First-principles data

With r2SCAN, we obtain for intermetallic Ti3Ni2IrAl3 in P-62m, hexagonal a formation energy relative to the convex hull of 97 meV/atom, a crystal binding energy relative to isolated atoms of 5.23 eV/atom, a density of states at the Fermi level of 0.39 per eV per atom, a bare linear specific-heat coefficient γ_b of 8.37 mJ/(mol K²), a density ρ of 6.88 g/cm^3 and a spin-orbit-corrected formation energy per atom of -0.640 eV/atom.
Calculations on Ta5Sb4 (tantalum antimonide) in I4/m, tetragonal with r2SCAN yield a formation energy relative to the convex hull of 0.0 meV/atom, a crystal binding energy relative to isolated atoms of 5.76 eV/atom, a density of states at the Fermi level of 0.39 per eV per atom, a bare linear specific-heat coefficient γ_b of 8.37 mJ/(mol K²), a density ρ of 12.19 g/cm^3 and a spin-orbit-corrected formation energy per atom of -0.215 eV/atom.
Calculations on Y3ZrPt12 in P4/mmm with r2SCAN yield a formation energy relative to the convex hull of 1 meV/atom, a crystal binding energy relative to isolated atoms of 6.47 eV/atom, a density of states at the Fermi level of 0.59 per eV per atom, a bare linear specific-heat coefficient γ_b of 22.4 mJ/(mol K²), a density ρ of 16.53 g/cm^3 and a spin-orbit-corrected formation energy per atom of -1.039 eV/atom.
Calculations on NiAsS in P2_1/c, monoclinic with r2SCAN yield a formation energy relative to the convex hull of 9 meV/atom, a crystal binding energy relative to isolated atoms of 3.86 eV/atom, a density of states at the Fermi level of 0.37 per eV per atom, a bare linear specific-heat coefficient γ_b of 2.61 mJ/(mol K²) and a density ρ of 5.83 g/cm^3. Measurements on NiAsS (gersdorffite) find a density of 5.964 g/cm³ (299 K, X-ray cell volume).
Calculations on Hf2ZrMn in Cmcm with r2SCAN yield a formation energy relative to the convex hull of 95 meV/atom, a crystal binding energy relative to isolated atoms of 5.40 eV/atom, a density of states at the Fermi level of 0.69 per eV per atom, a bare linear specific-heat coefficient γ_b of 6.52 mJ/(mol K²), a density ρ of 10.13 g/cm^3 and a spin-orbit-corrected formation energy per atom of 0.008 eV/atom.
With r2SCAN, we obtain for intermetallic HfTi3Zn2 in P4mm, tetragonal a formation energy relative to the convex hull of 12 meV/atom, a crystal binding energy relative to isolated atoms of 4.07 eV/atom, a density of states at the Fermi level of 0.89 per eV per atom, a bare linear specific-heat coefficient γ_b of 12.66 mJ/(mol K²), a density ρ of 7.40 g/cm^3 and a spin-orbit-corrected formation energy per atom of -0.175 eV/atom.
With r2SCAN, we obtain for L21 Ru2FeSi a formation energy relative to the convex hull of 0.0 meV/atom, a crystal binding energy relative to isolated atoms of 5.94 eV/atom, a density of states at the Fermi level of 0.51 per eV per atom, a bare linear specific-heat coefficient γ_b of 4.84 mJ/(mol K²) and a density ρ of 9.38 g/cm^3.
Calculations on intermetallic CaAuZnAl2 in Imm2, orthorhombic with r2SCAN yield a formation energy relative to the convex hull of 57 meV/atom, a crystal binding energy relative to isolated atoms of 3.31 eV/atom, a density of states at the Fermi level of 0.39 per eV per atom, a bare linear specific-heat coefficient γ_b of 4.60 mJ/(mol K²), a density ρ of 5.94 g/cm^3 and a spin-orbit-corrected formation energy per atom of -0.493 eV/atom.
Calculations on Bi2ScO6 in P321 with r2SCAN yield a formation energy relative to the convex hull of 81 meV/atom, a crystal binding energy relative to isolated atoms of 4.57 eV/atom, a density of states at the Fermi level of 0.22 per eV per atom, a bare linear specific-heat coefficient γ_b of 4.59 mJ/(mol K²), a density ρ of 7.68 g/cm^3 and a spin-orbit-corrected formation energy per atom of -1.616 eV/atom.
Calculations on RaAc2Mn2O7 (radium actinium manganese oxide) in I4/mmm, tetragonal with r2SCAN+U yield a formation energy relative to the convex hull of 0.0 meV/atom, a density of states at the Fermi level of 0.08 per eV per atom, a bare linear specific-heat coefficient γ_b of 2.4 mJ/(mol K²), a density ρ of 8.73 g/cm^3 and a spin-orbit-corrected formation energy per atom of -2.950 eV/atom.
Calculations on intermetallic YPd5Al2 in I4/mmm, tetragonal with r2SCAN yield a formation energy relative to the convex hull of 0.0 meV/atom, a crystal binding energy relative to isolated atoms of 4.93 eV/atom, a density of states at the Fermi level of 0.24 per eV per atom, a bare linear specific-heat coefficient γ_b of 4.48 mJ/(mol K²) and a density ρ of 8.92 g/cm^3.
With r2SCAN, we obtain for ZnSc5S8 in F-43m a formation energy relative to the convex hull of 62 meV/atom, a crystal binding energy relative to isolated atoms of 5.20 eV/atom, a density of states at the Fermi level of 0.30 per eV per atom, a bare linear specific-heat coefficient γ_b of 9.8 mJ/(mol K²) and a density ρ of 3.04 g/cm^3.
Calculations on HfFeSb (hafnium iron antimonide) in P-62m, hexagonal with r2SCAN yield a formation energy relative to the convex hull of 153 meV/atom, a crystal binding energy relative to isolated atoms of 4.79 eV/atom, a density of states at the Fermi level of 0.42 per eV per atom, a bare linear specific-heat coefficient γ_b of 3.00 mJ/(mol K²), a density ρ of 10.85 g/cm^3 and a spin-orbit-corrected formation energy per atom of -0.262 eV/atom.
With r2SCAN, we obtain for intermetallic SrPt in Cmcm, orthorhombic a formation energy relative to the convex hull of 34 meV/atom, a crystal binding energy relative to isolated atoms of 4.61 eV/atom, a density of states at the Fermi level of 0.14 per eV per atom, a bare linear specific-heat coefficient γ_b of 0.68 mJ/(mol K²), a density ρ of 8.88 g/cm^3 and a spin-orbit-corrected formation energy per atom of -0.811 eV/atom.
Calculations on SrBiF6 (strontium bismuth fluoride) in R-3m, rhombohedral with r2SCAN+rVV10 yield a formation energy relative to the convex hull of 149 meV/atom, a crystal binding energy relative to isolated atoms of 4.16 eV/atom, a density of states at the Fermi level of 0.15 per eV per atom, a bare linear specific-heat coefficient γ_b of 2.80 mJ/(mol K²), a density ρ of 5.80 g/cm^3 and a spin-orbit-corrected formation energy per atom of -2.863 eV/atom.
Calculations on Fe2RhPt in P4/mmm with r2SCAN yield a formation energy relative to the convex hull of 13 meV/atom, a crystal binding energy relative to isolated atoms of 5.39 eV/atom, a density of states at the Fermi level of 0.50 per eV per atom, a bare linear specific-heat coefficient γ_b of 4.76 mJ/(mol K²), a density ρ of 12.57 g/cm^3 and a spin-orbit-corrected formation energy per atom of -0.269 eV/atom.
With r2SCAN, we obtain for LaRh12B6 (lanthanum rhodium boride) in R-3m, rhombohedral a formation energy relative to the convex hull of 19 meV/atom, a crystal binding energy relative to isolated atoms of 6.05 eV/atom, a density of states at the Fermi level of 0.74 per eV per atom, a bare linear specific-heat coefficient γ_b of 33.1 mJ/(mol K²) and a density ρ of 9.96 g/cm^3.
With r2SCAN, we obtain for MgSc5Se6 (magnesium scandium selenide) in C2/m, monoclinic a formation energy relative to the convex hull of 61 meV/atom, a crystal binding energy relative to isolated atoms of 4.80 eV/atom, a density of states at the Fermi level of 0.47 per eV per atom, a bare linear specific-heat coefficient γ_b of 13.4 mJ/(mol K²) and a density ρ of 4.91 g/cm^3.
With r2SCAN, we obtain for PaHSe in P-6m2, hexagonal a formation energy relative to the convex hull of 0.0 meV/atom, a crystal binding energy relative to isolated atoms of 4.89 eV/atom, a density of states at the Fermi level of 0.24 per eV per atom, a bare linear specific-heat coefficient γ_b of 1.71 mJ/(mol K²), a density ρ of 9.71 g/cm^3 and a spin-orbit-corrected formation energy per atom of -1.137 eV/atom.
Calculations on ScRh6Si4 (scandium rhodium silicide) in P-6m2, hexagonal with r2SCAN yield a formation energy relative to the convex hull of 0.0 meV/atom, a crystal binding energy relative to isolated atoms of 6.03 eV/atom, a density of states at the Fermi level of 0.33 per eV per atom, a bare linear specific-heat coefficient γ_b of 8.6 mJ/(mol K²) and a density ρ of 8.31 g/cm^3.
Calculations on Y2PtSi2 (yttrium platinum silicide) in C2/m, monoclinic with r2SCAN yield a formation energy relative to the convex hull of 15 meV/atom, a crystal binding energy relative to isolated atoms of 5.77 eV/atom, a density of states at the Fermi level of 0.49 per eV per atom, a bare linear specific-heat coefficient γ_b of 5.75 mJ/(mol K²), a density ρ of 7.13 g/cm^3 and a spin-orbit-corrected formation energy per atom of -1.116 eV/atom.
Calculations on intermetallic InGa6Sn in Amm2, orthorhombic with r2SCAN yield a formation energy relative to the convex hull of 132 meV/atom, a crystal binding energy relative to isolated atoms of 2.70 eV/atom, a density of states at the Fermi level of 0.39 per eV per atom, a bare linear specific-heat coefficient γ_b of 7.36 mJ/(mol K²), a density ρ of 6.55 g/cm^3 and a spin-orbit-corrected formation energy per atom of 0.133 eV/atom.
With r2SCAN, we obtain for intermetallic Ca3CuAg3 in C2/m, monoclinic a formation energy relative to the convex hull of 32 meV/atom, a crystal binding energy relative to isolated atoms of 2.92 eV/atom, a density of states at the Fermi level of 0.48 per eV per atom, a bare linear specific-heat coefficient γ_b of 7.91 mJ/(mol K²) and a density ρ of 4.96 g/cm^3.
With r2SCAN, we obtain for Fe4CuZn5 in P4/mmm a formation energy relative to the convex hull of 22 meV/atom, a crystal binding energy relative to isolated atoms of 3.02 eV/atom, a density of states at the Fermi level of 0.40 per eV per atom, a bare linear specific-heat coefficient γ_b of 9.5 mJ/(mol K²) and a density ρ of 8.15 g/cm^3.
With r2SCAN, we obtain for ScMgIrCu in F-43m a formation energy relative to the convex hull of 94 meV/atom, a crystal binding energy relative to isolated atoms of 4.71 eV/atom, a density of states at the Fermi level of 0.52 per eV per atom, a bare linear specific-heat coefficient γ_b of 4.88 mJ/(mol K²), a density ρ of 8.52 g/cm^3 and a spin-orbit-corrected formation energy per atom of -0.509 eV/atom.
Calculations on Ca4SiAs in P4/mmm with r2SCAN yield a formation energy relative to the convex hull of 15 meV/atom, a crystal binding energy relative to isolated atoms of 3.49 eV/atom, a density of states at the Fermi level of 0.42 per eV per atom, a bare linear specific-heat coefficient γ_b of 6.00 mJ/(mol K²) and a density ρ of 2.49 g/cm^3.
With r2SCAN+rVV10, we obtain for CuAuSe2 (copper gold selenide) in C2/m, monoclinic a formation energy relative to the convex hull of 35 meV/atom, a crystal binding energy relative to isolated atoms of 3.44 eV/atom, a density of states at the Fermi level of 0.21 per eV per atom, a bare linear specific-heat coefficient γ_b of 1.96 mJ/(mol K²), a density ρ of 8.44 g/cm^3 and a spin-orbit-corrected formation energy per atom of -0.094 eV/atom.
With r2SCAN, we obtain for Ti4Ga2AlGe5 (titanium gallium aluminum germanide) in I-4m2, tetragonal a formation energy relative to the convex hull of 26 meV/atom, a crystal binding energy relative to isolated atoms of 4.40 eV/atom, a density of states at the Fermi level of 0.46 per eV per atom, a bare linear specific-heat coefficient γ_b of 13.0 mJ/(mol K²) and a density ρ of 6.27 g/cm^3.
With r2SCAN, we obtain for Ni7AlSb2P2 in I4/mmm a formation energy relative to the convex hull of 89 meV/atom, a crystal binding energy relative to isolated atoms of 4.37 eV/atom, a density of states at the Fermi level of 0.27 per eV per atom, a bare linear specific-heat coefficient γ_b of 7.7 mJ/(mol K²), a density ρ of 7.13 g/cm^3 and a spin-orbit-corrected formation energy per atom of -0.369 eV/atom.
Calculations on PtCu4Au in Pmmm with r2SCAN yield a formation energy relative to the convex hull of 30 meV/atom, a crystal binding energy relative to isolated atoms of 4.21 eV/atom, a density of states at the Fermi level of 0.29 per eV per atom, a bare linear specific-heat coefficient γ_b of 4.08 mJ/(mol K²), a density ρ of 13.53 g/cm^3 and a spin-orbit-corrected formation energy per atom of -0.094 eV/atom.
With r2SCAN, we obtain for intermetallic V3Co4Ga in P4/mmm, tetragonal a formation energy relative to the convex hull of 26 meV/atom, a crystal binding energy relative to isolated atoms of 4.68 eV/atom, a density of states at the Fermi level of 0.46 per eV per atom, a bare linear specific-heat coefficient γ_b of 8.72 mJ/(mol K²) and a density ρ of 8.00 g/cm^3.
Calculations on intermetallic Ti2MoCo in Fm-3m, cubic with r2SCAN yield a formation energy relative to the convex hull of 66 meV/atom, a crystal binding energy relative to isolated atoms of 5.13 eV/atom, a density of states at the Fermi level of 0.91 per eV per atom, a bare linear specific-heat coefficient γ_b of 8.56 mJ/(mol K²) and a density ρ of 7.34 g/cm^3.